Computed values

| compound | space group | case | method | remark | result |
|---|---|---|---|---|---|
| hexagonal LaBr₃ | P6₃/m, no. 176 | electron transport | r²SCAN with spin–orbit coupling | The electrons are so heavy that they may hop rather than move in bands, which the calculation assumes | highest power factor over relaxation time (300 K) 1.4 ×10¹⁰ W/(m K² s); highest power factor over relaxation time (600 K) 1.2 ×10¹⁰ W/(m K² s); highest power factor over relaxation time (900 K) 0.96 ×10¹⁰ W/(m K² s) |
| SrBiO₂I | Cmcm, no. 63 | 300 K | r²SCAN | - | lattice thermal conductivity within one 100 nm grain (a) 2.7 W/(m K); lattice thermal conductivity within one 100 nm grain (b) 0.75 W/(m K); lattice thermal conductivity within one 100 nm grain (c) 4.1 W/(m K) |
| CsRbHgCl4 | P21/m | - | r²SCAN+rVV10 | - | electrons per atom (filled shells, Cs 5p) 6.0; band centre from the valence band top (filled shells, Cs 5p) -6.42 eV; electrons per atom (filled shells, Rb 4p) 6.0; band centre from the valence band top (filled shells, Rb 4p) -9.00 eV; electrons per atom (filled shells, Hg 5d) 10; band centre from the valence band top (filled shells, Hg 5d) -5.34 eV |
| zinc-blende InP | F4̄3m, no. 216 | Si_In–C_P | HSE | - | binding energy (positive if they attract) (C_P(-1) + Si_In(+1) → C_P–Si_In(0)) 0.54 eV |